{"formula": "CaIrSn3", "sg": "I4mm, tetragonal", "xc": "DFT (PBEsol)", "lowest optical phonon at the zone centre (negative if imaginary) [cm⁻¹]": 46.68}
{"formula": "RaSrF2", "sg": "R-3m", "xc": "HSE06 hybrid DFT", "lowest optical phonon at the zone centre (negative if imaginary) [cm⁻¹]": 67.71}
{"formula": "BeTe", "sg": "F-43m", "case": "+1.12% shear strain between [110] and [001]", "xc": "r2SCAN meta-GGA", "lowest optical phonon at the zone centre (negative if imaginary) [cm⁻¹]": 452.2, "mean lattice thermal conductivity at 300 K [W/(m K)]": 77.85, "mean lattice thermal conductivity at 300 K with a single isotope of each element [W/(m K)]": 155.2}
{"formula": "Ba5In", "sg": "P4/mmm, tetragonal", "case": "-1.2% biaxial strain parallel to (100)", "xc": "r2SCAN meta-GGA", "lowest optical phonon at the zone centre (negative if imaginary) [cm⁻¹]": 19.74}
{"formula": "AgCu6In", "sg": "P-6m2, hexagonal", "xc": "HSE06 hybrid DFT", "lowest optical phonon at the zone centre (negative if imaginary) [cm⁻¹]": 67.99}
{"formula": "AlB2-type HfB2", "case": "under uniaxial strain of -3% in the [11-20] direction", "xc": "HSE06 hybrid DFT", "lowest optical phonon at the zone centre (negative if imaginary) [cm⁻¹]": 449.4}
{"formula": "Sr2Au2GeSi", "sg": "P4mm, tetragonal", "xc": "DFT (PBEsol)", "lowest optical phonon at the zone centre (negative if imaginary) [cm⁻¹]": 40.28, "resistivity from phonons at 300 K (in the basal plane) [μΩ cm]": 61.76, "resistivity from phonons at 300 K (along c) [μΩ cm]": 216.5, "electron-phonon coupling constant λ": 0.887, "electrons' mean free path at 300 K [nm]": 2.527}
{"formula": "MoSnPtS6", "sg": "Cm, monoclinic", "xc": "r2SCAN+rVV10", "lowest optical phonon at the zone centre (negative if imaginary) [cm⁻¹]": 60.00}
{"formula": "LaYAuZn", "sg": "P4mm", "xc": "MACE-MPA-0 (machine-learned potential)", "lowest optical phonon at the zone centre (negative if imaginary) [cm⁻¹]": 57.07}
{"formula": "Sc3Pd2Mg3Si", "sg": "P-62m, hexagonal", "xc": "HSE06 hybrid DFT", "lowest optical phonon at the zone centre (negative if imaginary) [cm⁻¹]": 84.94}
{"formula": "Ba4As2HBr", "sg": "R-3m, rhombohedral", "case": "+1.5% biaxial strain parallel to (0001)", "xc": "HSE06 hybrid DFT", "lowest optical phonon at the zone centre (negative if imaginary) [cm⁻¹]": 29.79}
{"formula": "PtPdNi2Si2", "sg": "P3m1, trigonal", "xc": "DFT (PBEsol)", "lowest optical phonon at the zone centre (negative if imaginary) [cm⁻¹]": 102.5, "resistivity from phonons at 300 K (in the basal plane) [μΩ cm]": 13.10, "resistivity from phonons at 300 K (along c) [μΩ cm]": 16.18, "electron-phonon coupling constant λ": 0.320, "electrons' mean free path at 300 K [nm]": 8.719}
{"formula": "Mg2ZnO3", "sg": "Immm, orthorhombic", "xc": "DFT (PBEsol)", "lowest optical phonon at the zone centre (negative if imaginary) [cm⁻¹]": 156.5, "mean electronic relative permittivity": 3.866, "long-wavelength refractive index (mean over directions)": 1.966}
{"formula": "NbPtAl2", "sg": "P4/mmm, tetragonal", "case": "under uniaxial strain of -1.5% in the [001] direction", "xc": "HISS", "lowest optical phonon at the zone centre (negative if imaginary) [cm⁻¹]": 104.4}
{"formula": "InAl2N3", "sg": "P3m1, trigonal", "case": "under 4.5 GPa pressure", "xc": "DFT (PBEsol)", "lowest optical phonon at the zone centre (negative if imaginary) [cm⁻¹]": 102.8, "mean lattice thermal conductivity at 300 K [W/(m K)]": 86.62, "lattice thermal conductivity across the c axis at 300 K [W/(m K)]": 108.0, "lattice thermal conductivity along the c axis at 300 K [W/(m K)]": 43.75, "mean lattice thermal conductivity at 300 K with a single isotope of each element [W/(m K)]": 87.17}
{"formula": "NaTlSe2", "sg": "P-6m2, hexagonal", "xc": "PET-OMAD-S (machine-learned potential)", "lowest optical phonon at the zone centre (negative if imaginary) [cm⁻¹]": 22.92}
{"formula": "Li6S2Se", "sg": "I4/mmm, tetragonal", "xc": "r2SCAN meta-GGA", "lowest optical phonon at the zone centre (negative if imaginary) [cm⁻¹]": 122.0, "mean electronic relative permittivity": 3.760, "long-wavelength refractive index (mean over directions)": 1.939, "birefringence (extraordinary less ordinary index)": 0.000}
{"formula": "SiF4", "sg": "I-43m, cubic", "case": "under 2 GPa pressure", "xc": "rVV10", "lowest optical phonon at the zone centre (negative if imaginary) [cm⁻¹]": 154.8}
{"formula": "WCo3Al2", "sg": "P4/mmm", "case": "-1.5% biaxial strain in the (001) plane", "xc": "HSE06 hybrid DFT", "lowest optical phonon at the zone centre (negative if imaginary) [cm⁻¹]": 124.7}
{"formula": "HgSc4As4Se", "sg": "R3m, rhombohedral", "case": "under uniaxial strain of +3% in the [11-20] direction", "xc": "DFT (PBEsol)", "lowest optical phonon at the zone centre (negative if imaginary) [cm⁻¹]": 11.38}
{"formula": "Zr2PtS6", "sg": "P-3m1, trigonal", "xc": "HSE06+D3", "lowest optical phonon at the zone centre (negative if imaginary) [cm⁻¹]": 21.61}
{"formula": "BaHgSbH", "sg": "P4/nmm, tetragonal", "xc": "HSE06 hybrid DFT", "lowest optical phonon at the zone centre (negative if imaginary) [cm⁻¹]": 27.13}
{"formula": "TiNiC", "sg": "P-62m, hexagonal", "xc": "SevenNet-l3i5 (machine-learned potential)", "lowest optical phonon at the zone centre (negative if imaginary) [cm⁻¹]": 143.6}
{"formula": "In7P4As2Sb", "sg": "R3m, rhombohedral", "xc": "DFT (PBEsol)", "lowest optical phonon at the zone centre (negative if imaginary) [cm⁻¹]": 23.87, "mean lattice thermal conductivity at 300 K [W/(m K)]": 9.634, "lattice thermal conductivity across the c axis at 300 K [W/(m K)]": 10.85, "lattice thermal conductivity along the c axis at 300 K [W/(m K)]": 7.193, "mean lattice thermal conductivity at 300 K with a single isotope of each element [W/(m K)]": 9.661}